MoIr3Al2 (P4/mmm) by r²SCAN => field gradient Vzz (Mo) 2.77 ×10²¹ V/m², field gradient's asymmetry (Mo) 0.00, quadrupole coupling size (Mo) 1.47 MHz, highest NQR line (Mo) 0.442 MHz, field gradient Vzz (Al) -0.17 ×10²¹ V/m², field gradient's asymmetry (Al) 0.00
Ti4RuRh3 (P4/mmm) by r²SCAN => field gradient Vzz (Ru) -0.90 ×10²¹ V/m², field gradient's asymmetry (Ru) 0.00, quadrupole coupling size (Ru) 9.99 MHz, highest NQR line (Ru) 3.00 MHz
BiNbO4 (bismuth niobate) (Cmc21) by r²SCAN => field gradient Vzz (Bi) -21.0 ×10²¹ V/m², field gradient's asymmetry (Bi) 0.21, quadrupole coupling size (Bi) 214 MHz, highest NQR line (Bi) 35.5 MHz, field gradient Vzz (Nb) 4.45 ×10²¹ V/m², field gradient's asymmetry (Nb) 0.36
AsP (P-3m1) by r2SCAN+rVV10 => field gradient Vzz (As) -12.6 ×10²¹ V/m², field gradient's asymmetry (As) 0.00, quadrupole coupling size (As) 94.5 MHz, highest NQR line (As) 47.3 MHz, field gradient Vzz (P) -5.60 ×10²¹ V/m², field gradient's asymmetry (P) 0.00
Li2BaTiSe4 (I-42m) by r2SCAN+rVV10 => field gradient Vzz (Se) 0.88 ×10²¹ V/m², field gradient's asymmetry (Se) 0.77
CsHSO4 (P21/m) by r²SCAN => field gradient Vzz (Cs) 2.58 ×10²¹ V/m², field gradient's asymmetry (Cs) 0.78, quadrupole coupling size (Cs) 0.214 MHz, highest NQR line (Cs) 0.043 MHz, field gradient Vzz (H) 0.44 ×10²¹ V/m², field gradient's asymmetry (H) 0.75
RbTl2Sn2Cl7 (Imm2) by r2SCAN+rVV10 => field gradient Vzz (Rb) -2.34 ×10²¹ V/m², field gradient's asymmetry (Rb) 0.01, quadrupole coupling size (Rb) 7.57 MHz, highest NQR line (Rb) 3.78 MHz, field gradient Vzz (Tl) -7.41 ×10²¹ V/m², field gradient's asymmetry (Tl) 0.87
Ti4AsPN2 (P-6m2) by r²SCAN => field gradient Vzz (As) -7.69 ×10²¹ V/m², field gradient's asymmetry (As) 0.00, quadrupole coupling size (As) 57.8 MHz, highest NQR line (As) 28.9 MHz, field gradient Vzz (P) -2.54 ×10²¹ V/m², field gradient's asymmetry (P) 0.00